Computed values

With r²SCAN+D4, we obtain for Br₂Cl (space group C2, no. 5) a conventional cell volume of 377.2 Å³ and a number of atoms in the cell of 12.
With r2SCAN, we obtain for LiBaCl₃ (space group I4/mcm, no. 140) a cell volume (20 atoms) of 473.0 Å³.
With r²SCAN+D3(BJ), we obtain for AlGaTe₅ (space group I4̄, no. 82) a unit-cell volume of 438.3 Å³, a number of formula units Z of 2 and a volume per atom of 31.31 Å³.
With HSE06, we obtain for Sc₂AgCu (space group Cmcm, no. 63) a unit-cell volume (16 atoms) of 301.9 Å³ and a volume per atom of 18.87 Å³.
With MACE-MPA-0 (machine-learned potential), we obtain for PbGe2STe2 (space group Cm) a unit cell volume (Z = 2) of 342.7 Å³.
Calculations on Mg2CdZn2Se5 (space group Imm2) with MACE-MPA-0 (machine-learned potential) yield a volume of the conventional unit cell (20 atoms) of 526.3 Å³.
Calculations on Cu₆Mn₉O₂₀ (space group C2/m, no. 12) with r²SCAN+U yield a volume of the unit cell (Z = 4) of 1462 Å³.
Calculations on Mg3(BO3)2 (space group Pnnm) with r2SCAN yield a conventional cell volume of 203.9 Å³ and a number of atoms in the cell of 22.
With HSE06, we obtain for B2 RhZn a unit-cell volume of 26.79 Å³ and a number of atoms in the cell of 2.
Calculations on Mn₂VO₅ (space group C2/c, no. 15) with r²SCAN+U yield a unit cell volume (32 atoms) of 393.9 Å³ and a volume per atom of 12.31 Å³.
With PET-OMat-S (machine-learned potential), we obtain for V₃WGa₂C₂ (space group P3m1, no. 156) a cell volume V (Z = 1) of 99.13 Å³.
Calculations on Ba₃Sr₃As₄P₂ (space group P6̄2m, no. 189) with PBEsol yield a cell volume of 377.8 Å³ and a number of atoms in the cell of 12.